DFT results

Task: estimate the HSE06 result for double perovskite Ba2MgWO6 [Fm-3m].
Answer: calculated minimum direct energy gap 4.39 eV, bandgap calculated with spin–orbit coupling (SOC) 4.32 eV and calculated E_g^dir (with SOC) 4.38 eV

Q: What does r2SCAN give for half-Heusler NiScSb?
A: The calculated minimum direct energy gap is 1.33 eV.

Task: estimate the HSE06 result for cesium hexafluorotitanate [P-3m1, trigonal].
Answer: calculated minimum direct energy gap 7.21 eV and bandgap calculated with spin–orbit coupling (SOC) 7.18 eV

Q: What does HSE06 give for the cesium plutonium bromide Cs₂PuBr₄ [I4/mmm, tetragonal]?
A: The calculated minimum direct energy gap is 0.90 eV.

Q: What does HSE06 give for ZnAlON [Pmc21]?
A: The calculated minimum direct energy gap is 3.86 eV, the density ρ is 4.59 g cm⁻³ and the energy relative to the most stable decomposition products is 9 meV per atom.

Q: What does HSE06 give for Al₂SnO₇B₂ [R32, rhombohedral]?
A: The calculated minimum direct energy gap is 5.18 eV, the bandgap calculated with spin–orbit coupling (SOC) is 5.00 eV and the calculated E_g^dir (with SOC) is 5.13 eV.

Task: estimate the HSE06 result for HfSrSiO₅ [C2/c, monoclinic].
Answer: calculated minimum direct energy gap 6.52 eV, bandgap calculated with spin–orbit coupling (SOC) 6.45 eV and calculated E_g^dir (with SOC) 6.50 eV

Q: What does r2SCAN+rVV10 give for C₁₆H₁₆N₂O [P2₁, monoclinic]?
A: The calculated minimum direct energy gap is 3.32 eV.

Task: estimate the r2SCAN+U+rVV10 result for the chromium tantalum fluoride CrTa₂F₁₂ [P-1, triclinic].
Answer: calculated minimum direct energy gap 1.91 eV and bandgap calculated with spin–orbit coupling (SOC) 1.88 eV

Task: estimate the r2SCAN+U result for WLiSb₂O₈ [Cmmm, orthorhombic].
Answer: calculated minimum direct energy gap 0.64 eV and bandgap calculated with spin–orbit coupling (SOC) 0.40 eV

Task: estimate the HSE06 result for C₂₆H₃₂Cl₂N₄NiO₂ [P-1, triclinic].
Answer: calculated minimum direct energy gap 4.24 eV

Q: What does r2SCAN give for the Ta-V-Al compound TaV₂Al [Fm-3m, cubic]?
A: The calculated minimum direct energy gap is 0.80 eV and the bandgap calculated with spin–orbit coupling (SOC) is 0.79 eV.